Calculated properties

Compound, Symmetry, System, Method, Remark, Result
SrLa2Te4, I-42d, -, r2SCAN+rVV10, -, volume 33 Å³/atom
FeAlSi, P4/nmm, -, DFT (r2SCAN), -, bulk modulus B0 132 GPa
Cu2HgPbS4, I-42m, on the lattice of Cu2HgGeS4, DFT-PBEsol, -, lowest optical phonon frequency at Γ (imaginary shown as negative) 20.52 cm⁻¹
SrAl2, I4_1/amd, -, DFT (r2SCAN), -, E_form -0.3 eV per atom
hexagonal Ta2N, P-31m, "Y_{Ta}, 1 of 18 replaced", r2SCAN+SOC, -, electronic DOS in a window of about ±0.4 eV centered on the Fermi energy 0.287 states/eV per atom
Ba3V2S7, P63, -, r2SCAN+rVV10 and PBEsol+U, -, ε∞ 6.43; phonon contribution to the static permittivity 6.61; index of refraction 2.54; n_max − n_min 0.284; reflectance R (hν < Eg) 0.189; electronic polarisability 48.8 Å³ per formula unit
YAuSn, P6_3mc, CB electrons, r2SCAN with spin–orbit coupling, "The undoped crystal's own electrons and holes change the coefficient by 10 μV/K or more up to 10²¹ per cm³ at 300 K, up to 10²¹ at 600 K and up to 10²¹ at 900 K, and the second set's often at heavier doping and lower temperature too. Those values hang on the overlap, and on giving electrons and holes the same relaxation time. r2SCAN can close a real gap. HSE06 gives these bands no gap", Seebeck coefficient S at T = 900 K and doping concentration 1e+18 cm⁻³ -19 μV K⁻¹; Seebeck coefficient S at T = 900 K and doping concentration 1e+19 cm⁻³ -19 μV K⁻¹; Seebeck coefficient S at T = 900 K and doping concentration 1e+20 cm⁻³ -26 μV K⁻¹; Seebeck coefficient S at T = 900 K and doping concentration 1e+21 cm⁻³ -59 μV K⁻¹
BaCaCoF6, P-31c, -, r2SCAN+U, -, G-modulus 19.4 GPa; elastic modulus 52.5 GPa; negative ratio of transverse to axial strain 0.35; theoretical density 3.78 g/cm³; bulk modulus 57.8 GPa; elastic anisotropy index Aᵁ 1.6